Co1 Ni1 P6 [C2/m, monoclinic] | r2SCAN | nearest neighbours (Co–P) 2.22 Å | nearest neighbours (P–P) 2.23 Å | nearest neighbours (Ni–P) 2.25 Å
Ru2 Ta1 Zr1 [P4/mmm, tetragonal] | r2SCAN | states at the Fermi level per eV per atom of its element (Zr 4d) 0.39 | states at the Fermi level per eV per atom of its element (Ta 5d) 0.92 | states at the Fermi level per eV per atom of its element (Ru 4d) 0.74
Bi2 C1 La6 N1 [Fm-3m, cubic] | r²SCAN+rVV10 | states at the Fermi level per eV per atom of its element (La 5d) 0.94 | states at the Fermi level per eV per atom of its element (La 4f) 0.14 | states at the Fermi level per eV per atom of its element (C 2p) 0.12 | states at the Fermi level per eV per atom of its element (Bi 6s) 0.017 | states at the Fermi level per eV per atom of its element (Bi 6p) 0.14 | states at the Fermi level per eV per atom of its element (N 2p) 0.098
alpha-tungsten diphosphide | HSE06 | density of states within about 0.2 eV of the Fermi level 0.185 states/eV per atom
InBF₄ (indium(I) tetrafluoroborate) [Pnma, orthorhombic] | r²SCAN+rVV10 | net moment 0.00 μB per atom
Ag2 Ca3 In1 [Cmmm, orthorhombic] | r2SCAN | colour CIELAB (L*) 78 | colour CIELAB (a*) 12 | colour CIELAB (b*) 10 | colour CIELAB (C*) 16
Mg2 Ni1 O8 Ta2 [C2/c, monoclinic] | r²SCAN+U | rms displacement at 298 K (Ta, a) 0.060 Å | rms displacement at 298 K (Ta, b) 0.060 Å | rms displacement at 298 K (Ta, c) 0.057 Å | rms displacement at 298 K (O, a) 0.077 Å | rms displacement at 298 K (O, b) 0.074 Å | rms displacement at 298 K (O, c) 0.073 Å
Nb1 O6 Sr3 [P2₁/c, monoclinic] | r2SCAN | volume 15.2 Å³ per atom
S3 Sn1 Tl2 [C2/m, monoclinic] | r²SCAN+rVV10 | bulk over shear modulus 2.65 | longitudinal sound speed 2.57 km/s | transverse sound speed 1.29 km/s | mean sound speed 1.45 km/s | Debye temperature 143 K | minimum lattice thermal conductivity 0.32 W/(m K)
Ca2MgAl3 [R-3m] | r2SCAN | computed band gap 0.00 eV
As1 F5 O1 Tl2 [I4mm, tetragonal] | r²SCAN+rVV10 | field gradient Vzz (O) 14.5 ×10²¹ V/m² | field gradient's asymmetry (O) 0.00 | quadrupole coupling size (O) 8.96 MHz | highest NQR line (O) 2.69 MHz
N8 Sc1 Zr6 [Fm-3m, cubic] | r2SCAN | shear modulus 169 GPa | Young's modulus 411 GPa
Al1 Ga2 Te3 [C2/m, monoclinic], temperature: 600, bands: hse06, carriers: holes, doping: 19 | AMSET without the carriers' screening of phonons (r²SCAN's bands fitted to HSE06's, with spin-orbit coupling) | mobility of holes at 600 K by AMSET 12 cm²/(V s) | mobility of holes at 600 K by AMSET along the second-best axis 11 cm²/(V s) | share of polar phonons in the pure crystal's scattering of holes at 600 K 81 % | rate at which polar phonons scatter holes in the pure crystal at 600 K 125.0 per ps | mobility with 10¹⁹ holes per cm³ at 600 K by AMSET 10 cm²/(V s) | conductivity with 10¹⁹ holes per cm³ at 600 K by AMSET 16 S/cm
Ga6 Mg5 Zn1 [Immm, orthorhombic] | r2SCAN | absorption of a small sphere in water (400 to 700 nm) 6.9 μm²/μm³ | absorption of a small sphere in water (700 to 1350 nm) 2.0 μm²/μm³
Au1 Ge4 La2 Pt3 [P-4m2, tetragonal] | r2SCAN | nearest neighbours (Pt–Ge) 2.49 Å | nearest neighbours (Au–Ge) 2.60 Å | nearest neighbours (La–Ge) 3.32 Å
Ba5 O10 Sb2 [Cmc2₁, orthorhombic] | r2SCAN (remark: signs depend on the cell's orientation) | second-harmonic coefficient (d32) 1.30 pm/V | second-harmonic coefficient (d31) -0.89 pm/V | second-harmonic coefficient (d33) 0.04 pm/V